DFT results

When cubic PtAsS (P213, #198) is calculated with PET-MAD-S 1.6 (machine-learned potential), the formation energy is -0.49 eV per atom.
When BiB4O6(OH)3 (P-1) is calculated with r2SCAN + spin-orbit coupling, the energy separation of the spin-split valence bands is 0.00 meV, the spin-splitting coefficient α_VB is 0.00 eV Å, the conduction-electron spin splitting is 0.00 meV and the k-linear conduction-band spin-splitting coefficient is 0.00 eV Å.
When Sn vacancy in spinel Sn3N4 (Fd-3m) (site 16d at 0.5 0.5 0.5) is calculated with r2SCAN with HSE06 band edges (remark: further charges may be stable), the FWHM at 300 K of the luminescence from electron capture by a centre of charge +3 is 0.43 eV.
We ran MS2 on 1T-hafnium ditelluride (P-3m1, #164) and found that its longitudinal acoustic velocity (v_L) is 2.27 km s⁻¹, its shear wave velocity is 1.49 km s⁻¹ and its θ_D is 149 K.
When monoclinic Pd8Cu2Sn (C2/m, #12) is calculated with r²SCAN, the interband ε_2 at 0.5 eV is 82, the interband ε_2 at 0.75 eV is 62, the interband ε_2 at 1 eV is 45, the interband ε_2 at 1.25 eV is 34, the interband ε_2 at 1.5 eV is 27 and the interband ε_2 at 2 eV is 19.
When orthorhombic Hf3RhSi3 (Cmcm, #63) is calculated with r²SCAN, the bulk modulus B is 178 GPa.
When monoclinic Ba2TaVS6 (C2/m, #12) is calculated with r²SCAN, the V_zz(V) is 6.05 ×10²¹ V/m², the quadrupole asymmetry parameter for vanadium is 0.92, the modulus of the vanadium nuclear quadrupole coupling e²Qq/h is 7.61 MHz and the highest ν_NQR(V) is 1.48 MHz.
We ran SevenNet-l3i5 (machine-learned potential) on orthorhombic Pb4BiSbBr2 (Imma, #74) and found that its transverse wave speed c_T in a polycrystalline solid is 0.894 km s⁻¹ and its θ_D from the mean sound velocity is 91.99 K.